IrBi4 (R-3m)
functional: r2SCAN+rVV10
Fermi-level DOS including spin-orbit effects: 0.28 per eV per atom

Ag₄InAl₂ intermetallic (P3m1)
functional: r2SCAN
DOS(E_F): 0.27 per eV per atom

Pd₂Ni₂Ti₂HfAs₄ (Pm)
functional: HSE06 + SOC
intrinsic S at T = 300 K (DOS scattering model): -4 μV/K
intrinsic S at T = 600 K (DOS scattering model): 1 μV/K
intrinsic S at T = 900 K (DOS scattering model): 12 μV/K

magnesium niobium oxide (Mg₃Nb₂O₈) (C2/m)
functional: r2SCAN
electron Fröhlich parameter α_e: 4.15
electron polaron binding energy: 360 meV
hole Fröhlich parameter α_h: 4.41
polaron binding energy E_p (holes): 386 meV

ε-Fe2N-type tungsten hemicarbide, Ru in dilute solid solution
functional: r2SCAN
remark: it replaces W
dissolution energy at saturation: 0.62 eV
misfit volume ΔV: -0.8 Å³ per solute atom

BaNiO₃(101̄0) [P6₃/mmc] covered by TaIr₃(111) [Pm3̄m]
functional: r2SCAN+rVV10
remark: this method failed a lab check: work of separation
work of separation: 1.85 J/m²

europium (Eu) (Im3̄m)
functional: PBE
compression modulus: 14 GPa
observed: Eu (bcc, Im-3m): bulk modulus = 8.3 GPa (300 K)

lanthanum copper oxide (LaCuO₃) (Ama2)
functional: r2SCAN0
calculated band-gap energy: 3.3 eV

Ga₅NPAs₃ (Cm), at 8 GPa
functional: HSE06
calculated direct gap E_g,dir: 0.978 eV

BiGaO3 (Pm)
functional: r2SCAN
E_f: -1.7 eV/atom

AlCuGeSiAs₄ (Pc)
functional: HSE06
mean atomic volume: 22 Å^3/atom

Ba3Rh2MoO9 (P63/mmc), at 600 K
functional: r2SCAN
median heat-carrier MFP: 12 nm
median group velocity of heat-carrying phonons: 2.6 km s⁻¹
median lifetime of heat-carrying phonons: 4.5 ps

potassium holmium actinium sulfide (K₄HoAc₃S₈) (R3̄m)
functional: HSE06
remark: 4f levels left out
calculated E_g (with SOC): 3.39 eV

In3AsSe6 (P-1), Sn on As's site
functional: r2SCAN+rVV10 with HSE06 band edges
transition level ε(0/1+) measured from the VBM: 0.77 eV
transition level ε(0/1+) measured down from the CBM: 0.64 eV
transition level ε(1−/0) measured from the VBM: 0.78 eV
transition level ε(1−/0) measured down from the CBM: 0.63 eV

Zn₂SrBa₃As₂Sb₂ (Pm)
functional: HLE17
directionally averaged hole effective mass (harmonic mean): 0.258 m0

AuSn₂In intermetallic (I4/mmm)
functional: HSE06
density of states N(E) averaged over approximately E_F ± 0.2 eV: 0.345 states/eV per atom

GeSi₆C (P3m1), (0001) plane strained biaxially by +1.5%, remaining dimensions unchanged
functional: GFN1-xTB (tight binding)
lowest zone-center optical phonon frequency (negative if imaginary): 31.25 1/cm

CuMgVO4 (Cmcm), holes
functional: r2SCAN + SOC
remark: The undoped crystal's own electrons and holes change the coefficient by 10 μV/K or more up to 10¹⁸ per cm³ at 900 K, and the second set's often at heavier doping and lower temperature too. Those values hang on the gap, and on giving electrons and holes the same relaxation time. r2SCAN usually makes a gap too narrow. HSE06 gives these bands a gap of 2.62 eV
thermopower S with 1e+18 carriers/cm³ at 900 K: 669 μV/K
thermopower S with 1e+19 carriers/cm³ at 900 K: 660 μV/K
thermopower S with 1e+20 carriers/cm³ at 900 K: 465 μV/K
thermopower S with 1e+21 carriers/cm³ at 900 K: 266 μV/K

CaGeIn₄O₈ (R3m)
functional: PBEsol
remark: without LO-TO splitting
highest optical phonon frequency at Γ: 640 1/cm

Ti3AlN (C2/m)
functional: r2SCAN
resistivity × MFP, worst axis: 37.0 ×10⁻¹⁶ Ω m²

Dy₂Zn₁₇ intermetallic (R3̄m)
functional: phonons alone in r2SCAN, at 300 K
electronic mean free path ℓ at T = 300 K calculated with r²SCAN: 12.1 nm

Cd₆SeS₅ (P6̄2m)
functional: PET-OMat-S+D3(BJ) (machine-learned potential)
lowest zone-center optical phonon frequency (negative if imaginary): 57.38 1/cm

gamma titanium monoaluminide, Ga in dilute solid solution
functional: r2SCAN
remark: it replaces Al
dissolution energy at saturation: 0.07 eV
misfit volume ΔV: -1.6 Å³ per solute atom

a-Si₀.₅Li₀.₂₅Sr₀.₂₅O₁.₃₇₅
functional: r2SCAN+rVV10
remark: a learned potential made the glass
specific heat capacity in the harmonic approximation at 500 K: 0.825 J/g·K
specific heat capacity in the harmonic approximation at 600 K: 0.867 J/g·K

ScPSe3S (P-1)
functional: r2SCAN+rVV10
E_f: -0.9 eV/atom

Pd₁₅AgSn₄ intermetallic (P4/mmm)
functional: r2SCAN
mean atomic volume: 16 Å^3/atom

MoPd₉Zn₂ intermetallic (P4/mmm)
functional: r2SCAN
4d-projected local density of states at the Fermi level per eV per molybdenum atom: 1.10
4d-projected local density of states at the Fermi level per eV per palladium atom: 0.64
3d-projected local density of states at the Fermi level per eV per zinc atom: 0.010

MgCoNi2C (P4/mmm)
functional: r2SCAN
E_f: -0.1 eV/atom

I-42d AgGaS2(101) on I-42d MgGeP2(101), fit 2
functional: r2SCAN+rVV10
remark: this method missed its lab check
valence band offset of AgGaS₂ with respect to MgGeP₂: -0.27 eV
conduction band offset of AgGaS₂ with respect to MgGeP₂: -0.37 eV

BaZrO3 (R-3c), interstitial Zr
functional: r2SCAN with HSE06 band edges
transition level ε(3+/4+) measured from the VBM: 3.57 eV
transition level ε(3+/4+) measured down from the CBM: 1.14 eV
transition level ε(1+/3+) measured from the VBM: 3.98 eV
transition level ε(1+/3+) measured down from the CBM: 0.72 eV
transition level ε(0/1+) measured from the VBM: 4.12 eV

Ta₂RhIrBa₂F₂ (P4̄m2)
functional: r2SCAN
volumetric mass density: 7.981 g/cm3
nearest-neighbor distance averaged over all atoms: 2.605 Å
lattice parameter a: 4.850 Å
c-axis lattice parameter: 8.576 Å
⟨d⟩ from the Ta site to its 4 NNs: 2.483 Å

Rh₃Zn₅ intermetallic (Cmmm)
functional: r2SCAN
4d-projected local density of states at the Fermi level per eV per rhodium atom: 0.38
3d-projected local density of states at the Fermi level per eV per zinc atom: 0.007